Formula & Space group & Theory & Result \\
\hline
tetragonal PdRh₂Zn & I-4m2, tetragonal & PBEsol & unit cell volume 109.2 Å³; number of atoms in the cell 8 \\
orthorhombic Ag₂Nb & Immm, orthorhombic & r²SCAN & conventional cell volume (Z = 2) 103.1 Å³ \\
monoclinic GeSi₃Sn₂ & Cm, monoclinic & PBEsol & unit cell volume (Z = 4) 597.5 Å³ \\
PdCuBr6 & C2/m & rev-vdW-DF2 & cell volume (16 atoms) 428.3 Å³; volume per atom 26.77 Å³ \\
tetragonal PtSi₃Sr & I4mm, tetragonal & AM05 & unit cell volume (10 atoms) 182.1 Å³ \\
tetragonal GaReSi & P4/nmm, tetragonal & r2SCAN-L & volume of the conventional unit cell 82.34 Å³; number of atoms in the cell 6; volume per atom 13.72 Å³ \\
orthorhombic CuK₂O₂ & Immm, orthorhombic & r2SCAN+rVV10 & conventional cell volume (10 atoms) 149.6 Å³ \\
K2GaYO4 & P2/m & LDA & unit cell volume (Z = 1) 107.8 Å³ \\
rhombohedral Pt₂RbTe₃ & R-3m, rhombohedral & r2SCAN+rVV10 & conventional cell volume (hexagonal axes) 1103 Å³; number of atoms in the cell 36; volume per atom 30.65 Å³ \\
ReGe2 & C2/m & optB86b-vdW & cell volume V (12 atoms) 196.6 Å³; volume per atom 16.38 Å³ \\
monoclinic LiS₂ & P2₁/c, monoclinic & WC & unit cell volume (Z = 4) 229.5 Å³ \\
monoclinic SeTe₂Ti & P2₁/m, monoclinic & HSE06+D3(BJ) & volume of the conventional unit cell 180.3 Å³; number of formula units Z 2; volume per atom 22.53 Å³ \\
tetragonal Ga₄Mn₅V & P4/mmm, tetragonal & PBEsol & conventional cell volume 123.4 Å³; number of atoms in the cell 10 \\
trigonal AgB₂F₈Pt & P-3m1, trigonal & SevenNet-l3i5 (machine-learned potential) & unit cell volume (12 atoms) 172.2 Å³ \\
tetragonal NTaY & P4/nmm, tetragonal & r²SCAN & unit-cell volume (Z = 2) 97.86 Å³ \\
C14H22CuN4 & P-1 & r2SCAN+D3(BJ)-ATM & cell volume V 672.4 Å³; number of formula units Z 2 \\
tetragonal Sc₂Sn₇ & I-4m2, tetragonal & PBEsol & conventional cell volume 879.1 Å³; number of formula units Z 4; volume per atom 24.42 Å³ \\
tetragonal As₂Au₂Sr & I4/mmm, tetragonal & PET-OMAD-S (machine-learned potential) & cell volume (Z = 2) 216.4 Å³ \\
tetragonal Cu₂O₂Sr & I4₁/amd, tetragonal & AM05 & cell volume 289.0 Å³; number of atoms in the cell 20; volume per atom 14.45 Å³ \\
monoclinic Al₂CoSi & C2/m, monoclinic & r²SCAN & cell volume 426.9 Å³; number of formula units Z 8 \\
tetragonal SbSeY & P4/nmm, tetragonal & r2SCAN+D4 & unit cell volume (Z = 2) 150.8 Å³ \\
rhombohedral IrMo & R-3m, rhombohedral & PBE & unit cell volume (hexagonal axes, Z = 3) 90.28 Å³; volume per atom 15.05 Å³ \\
rhombohedral Ba₄HfO₁₂Pt₂Ti & R-3m, rhombohedral & r2SCAN+rVV10 & unit-cell volume (hexagonal axes) 791.4 Å³; number of atoms in the cell 60 \\
monoclinic C₃Lu₂N₆ & C2/m, monoclinic & rVV10 & conventional cell volume 270.5 Å³; number of formula units Z 2; volume per atom 12.29 Å³ \\
HfSnGe2Si2N8 & Pm & PET-MAD-S 1.6 (machine-learned potential) & unit cell volume (Z = 1) 182.5 Å³ \\
tetragonal Pb₂SeTe & I4₁/amd, tetragonal & optB88-vdW & volume of the conventional unit cell 519.8 Å³; number of formula units Z 4; volume per atom 32.49 Å³ \\
rhombohedral MgO₃Zr & R-3c, rhombohedral & r²SCAN & volume of the conventional unit cell (hexagonal axes, 30 atoms) 361.5 Å³ \\
B2 RuV & Pm-3m, cubic & r²SCAN & unit cell volume 26.92 Å³; number of atoms in the cell 2 \\
Li3RhSi & R-3m & r2SCAN+rVV10 & cell volume (hexagonal axes, Z = 6) 400.2 Å³; volume per atom 13.34 Å³ \\
cubic Al₃GeRu₄ & Im-3m, cubic & LAK & unit-cell volume (Z = 2) 218.3 Å³; volume per atom 13.64 Å³ \\
triclinic Co₃K₅O₈ & P1, triclinic & r2SCAN+U & unit-cell volume (Z = 1) 259.2 Å³; volume per atom 16.20 Å³ \\
monoclinic CaNi₃Si₆Sr₂ & C2/m, monoclinic & HSE06 & unit cell volume (Z = 2) 443.6 Å³ \\